Boltzmann equation in the hybrid HSE06 run on zinc-blende cadmium monosulfide (F-43m, no. 216) finished: highest-to-lowest directional ratio of lattice thermal conductivity κl at 300 K obtained by solving the BTE with HSE06 = 1.00, smallest eigenvalue of κ_lat (HSE06, phonon BTE, T = 300 K) = 18.83 W/mK, mean relative phonon linewidth at 300 K (HSE06) = 0.7 %, average lattice thermal conductivity at 300 K from the Boltzmann transport equation (HSE06) = 18.83 W/mK; vs observed: CdS (hexagonal, P63mc): thermal conductivity = 15.9 W/(m K) (single crystal, 298 K)
Boltzmann equation in the hybrid HSE06 run on Bi2CoMnO6 (C2/c, no. 15) (remark: without scattering by spins) finished: highest-to-lowest directional ratio of lattice thermal conductivity κl at 300 K obtained by solving the BTE with HSE06 = 1.18, smallest eigenvalue of κ_lat (HSE06, phonon BTE, T = 300 K) = 2.17 W/mK, HSE06 lattice thermal conductivity κ_lat at 300 K, averaged over x, y and z = 2.37 W/mK